First-principles data

Calculations on Ta14WRu [Cmmm, no. 65] with r2SCAN yield a colour CIELAB (L*) of 77, a colour CIELAB (a*) of 1, a colour CIELAB (b*) of 1 and a colour CIELAB (C*) of 1.
Calculations on La4ScZn [P4/mmm, no. 123] with r2SCAN yield a colour CIELAB (L*) of 85, a colour CIELAB (a*) of -1, a colour CIELAB (b*) of 2 and a colour CIELAB (C*) of 2.
Calculations on CaMg4Ag [Pmma, no. 51] with r2SCAN yield a colour CIELAB (L*) of 92, a colour CIELAB (a*) of -1, a colour CIELAB (b*) of 0.00 and a colour CIELAB (C*) of 1.
Calculations on In3Sn2Bi [P2_1/m, no. 11] with r2SCAN yield a colour CIELAB (L*) of 92, a colour CIELAB (a*) of 0.00, a colour CIELAB (b*) of -2 and a colour CIELAB (C*) of 2.
Calculations on Hf4PdGa [I422, no. 97] with r2SCAN yield a colour CIELAB (L*) of 79, a colour CIELAB (a*) of 2, a colour CIELAB (b*) of 9 and a colour CIELAB (C*) of 9.
Calculations on YPd3Al2 [P6/mmm, no. 191] with r2SCAN yield a colour CIELAB (L*) of 80, a colour CIELAB (a*) of -3, a colour CIELAB (b*) of 16 and a colour CIELAB (C*) of 16.
With r2SCAN, we obtain for La4RhIr2 [C2/m, no. 12] a colour CIELAB (L*) of 72, a colour CIELAB (a*) of 1, a colour CIELAB (b*) of 0.00 and a colour CIELAB (C*) of 1.
With r2SCAN, we obtain for La3Al2Si2 [C2/m, no. 12] a colour CIELAB (L*) of 76, a colour CIELAB (a*) of -2, a colour CIELAB (b*) of 2 and a colour CIELAB (C*) of 3.